Calculations on NbCoPd in Imm2 with LDA (remark: doubtful: it includes the strain energy of another functional's geometry) yield an alloy formation enthalpy from the Immm parent compounds NbPd₂ and NbCo₂ of 56.66 meV atom⁻¹.